Simulation summary

Crystal & Space group & Case & Method & Remark & Result \\
\hline
Ni12CuSn3 & #123 & - & r2SCAN & - & total magnetic moment per atom 0.18 μB per atom \\
La2GeI2 & #164 & - & r²SCAN and r²SCAN+rVV10 & - & max. polar LO freq. 194 1/cm \\
C5H5NO4S & #19 & - & r²SCAN+rVV10 & - & E_above_hull 194 meV per atom; atomisation energy per atom 4.88 eV per atom; crystal density 1.93 g cm⁻³ \\
PdPtB & #10 & - & r2SCAN & - & ε2 at 0.5 eV excluding the intraband (Drude) term 20; ε2 at 0.75 eV excluding the intraband (Drude) term 15; ε2 at 1 eV excluding the intraband (Drude) term 12; ε2 at 1.25 eV excluding the intraband (Drude) term 8.2; ε2 at 1.5 eV excluding the intraband (Drude) term 10; ε2 at 2 eV excluding the intraband (Drude) term 17 \\
rhombohedral Bi3Se4(0001)/antifluorite diiridium phosphide (111) junction & - & - & r²SCAN+rVV10 & - & ideal work of separation 1.61 J/m^2; d_min (film–substrate) 2.44 angstrom; work function of the film minus that of the substrate 0.0252 eV \\
Cs2AgBr3 & #62 & - & r²SCAN+rVV10 & - & average volume of cesium atoms by Bader partitioning 38.3 Å3; average volume of silver atoms by Bader partitioning 24.1 Å3; average volume of bromine atoms by Bader partitioning 40.9 Å3 \\
KLaPuCl6 & #163 & - & r²SCAN+rVV10 & - & me* 27.00 m_0 \\
RhIn/gallium nitride (000-1) interface & - & - & r²SCAN with HSE06 band edges & this method failed its lab check & Ec − EF at the interface 1.76 eV; EF − Ev at the interface 1.39 eV \\
Mg3Ag6Al2 & #2 & - & r2SCAN & - & electric field gradient Vzz at Al 1.78 ×10²¹ V/m²; asymmetry parameter η of the Al EFG tensor 0.90; unsigned quadrupole coupling constant (QCC) of Al 6.31 MHz; highest Al NQR frequency 1.70 MHz \\
GaSCl & #158 & - & HSE06 & - & computed bandgap 3.95 eV \\
Pb3SeTe2 & P-3m1 & - & PBEsol & - & computed lowest direct band-gap energy E_dir 0.503 eV \\
HgAuO2 & P-1 & - & r2SCAN & - & E_above_hull 55 meV per atom; atomisation energy per atom 2.64 eV per atom; crystal density 11.82 g cm⁻³; DFT+SOC formation energy -0.256 eV per atom \\
tetragonal FeNi(101)/trigonal GST(0001) junction & - & - & r²SCAN+rVV10 & this method failed a lab check: work of separation & ideal work of separation 1.43 J/m^2 \\
zirconium titanate & #8 & - & HSE06 & - & excess enthalpy over a mechanical mixture of C2/m TiO2 and C2/m ZrO2 31.71 meV per atom \\
La2Zn2I & P-6m2 & - & HSE06 & - & computed bandgap 0.00 eV \\
ZrNiAs & #194 & - & r2SCAN & - & electric field gradient Vzz at Zr 0.51 ×10²¹ V/m²; asymmetry parameter η of the Zr EFG tensor 0.00; unsigned quadrupole coupling constant (QCC) of Zr 2.18 MHz; highest Zr NQR frequency 0.655 MHz; electric field gradient Vzz at Ni -1.33 ×10²¹ V/m²; asymmetry parameter η of the Ni EFG tensor 0.00 \\
SrSnS3 & #62 & V_Sn & r²SCAN with HSE06 band edges & - & unpaired-spin count for q = +3 1; unpaired-spin count for q = +2 0.00; unpaired-spin count for q = 0 0.00; unpaired-spin count for q = -2 0.00 \\
Ba2Sn3O8 & #12 & - & r²SCAN with HSE06 band edges & - & p-type limit of EF − EV 0.96 eV; EC − EF at the n-type dopability limit -0.49 eV \\
Hf4N3 & R-3m & - & r²SCAN with the coupling to phonons & - & γ (r2SCAN) 7.41 mJ/(mol K²) \\
CsHf2Br9 & P2/c & - & r²SCAN+rVV10 & - & first-neighbor distance r(Hf–Br) 2.49 angstrom; first-neighbor distance r(Cs–Br) 3.74 angstrom \\
C12H12Cl4Cu2N6(1 1 -1) & #15 & outermost layer H (out of 3 H), subsurface 2 H (out of 3 H) and 2 H, from the bulk band edges & HSE06 & - & E_vac − E_CBM 3.43 eV \\
Sc2Ti4O9 & #9 & - & r²SCAN+U & - & elastic tensor component C44 86.3 GPa; elastic tensor component C55 77.1 GPa; elastic tensor component C66 74.9 GPa; elastic tensor component C15 1.7 GPa; elastic tensor component C25 5.5 GPa; elastic tensor component C35 4.9 GPa \\
barium hexagallate & #186 & - & r2SCAN & - & first-neighbor distance r(Ga–O) 1.84 angstrom; first-neighbor distance r(Ba–O) 2.84 angstrom \\
CaPd2GeSi & #107 & - & PBEsol & - & volume 17.7 Å³/atom \\